Calculated properties

DFT (PBEsol) run on KHgBO₃ (C2/c) finished: unit cell volume = 397.2 Å³, number of formula units Z = 4, volume per atom = 16.55 Å³
DFT (r2SCAN) run on LaPt₄B (P6/mmm) finished: unit cell volume (Z = 2) = 200.8 Å³
DFT (r2SCAN) run on Zn₂N (P3̄m1) finished: unit cell volume = 868.0 Å³, number of formula units Z = 23, volume per atom = 12.58 Å³
r²SCAN+rVV10 run on Rb₂NaBiBr₆ (Fm3̄m) finished: unit cell volume = 1431 Å³, number of formula units Z = 4
SevenNet-0 (machine-learned potential) run on Ir₂Sb₅O₁₂ (C2/m) finished: unit cell volume (Z = 2) = 525.3 Å³, volume per atom = 13.82 Å³
DFT (r2SCAN) run on Ti₈IrSi₂ (C2/m) finished: unit cell volume = 351.1 Å³, number of atoms in the cell = 22
DFT (r2SCAN) run on In2PbCl6 (R3) finished: unit cell volume (hexagonal axes, Z = 3) = 785.6 Å³
r²SCAN+U run on Fr₂CuCr₄O₁₄·2H₂O (P1̄) finished: unit cell volume (27 atoms) = 408.0 Å³
DFT (r2SCAN) run on Pb₂TeS (P4/mmm) finished: unit cell volume = 123.8 Å³, number of formula units Z = 1
DFT (PBEsol) run on AlP (P63/mmc) finished: unit cell volume = 77.63 Å³, number of atoms in the cell = 4
DFT (r2SCAN) run on LaYTiO₅ (Pnma) finished: unit cell volume = 460.5 Å³, number of formula units Z = 4
r²SCAN-L run on ZrRuCoSi₂ (I4̄m2) finished: unit cell volume (10 atoms) = 145.4 Å³
PET-OMat-S (machine-learned potential) run on WV₃O₈ (Pmmm) (remark: doubtful: it relaxed to a cell whose proportions differ from the given one's by over 8%) finished: unit cell volume = 131.2 Å³, number of formula units Z = 1, volume per atom = 10.93 Å³
DFT (PBE) run on IrNi (R3̄m) finished: unit cell volume (hexagonal axes) = 77.46 Å³, number of formula units Z = 3, volume per atom = 12.91 Å³
SOGGA run on In₄Al₃As₆Sb (R3m) finished: unit cell volume (hexagonal axes) = 1113 Å³, number of formula units Z = 3, volume per atom = 26.50 Å³
DFT (r2SCAN) run on Ho₅ZnIn₄ (P4/mmm) finished: unit cell volume = 249.6 Å³, number of formula units Z = 1
SevenNet-0 (machine-learned potential) run on B2 AgGd (Pm-3m) finished: unit cell volume = 49.95 Å³, number of formula units Z = 1, volume per atom = 24.97 Å³
hybrid DFT (HSE06) run on CaMg₂CdTe₃Se (Fmm2) finished: unit cell volume = 866.6 Å³, number of formula units Z = 4
rVV10 run on CoTeBr (R3m) finished: unit cell volume (hexagonal axes, Z = 3) = 216.0 Å³
hybrid DFT (HSE06) run on Rb₂HfCl₂I₄ (C2/m) finished: unit cell volume (Z = 2) = 726.4 Å³
rev-vdW-DF2 run on Ge₂V₂Te₅ (P3̄m1) finished: unit cell volume (9 atoms) = 231.8 Å³, volume per atom = 25.76 Å³
DFT (PBEsol) run on Cs₂BaTe₂ (Ibam) finished: unit cell volume = 1108 Å³, number of atoms in the cell = 20
r²SCAN+rVV10 run on Y₆FeSb₂ (P6̄2m) finished: unit cell volume (9 atoms) = 244.8 Å³
DFT (r2SCAN) run on Hf3Co6B3Si2Ge (Fmm2) finished: unit cell volume = 699.9 Å³, number of atoms in the cell = 60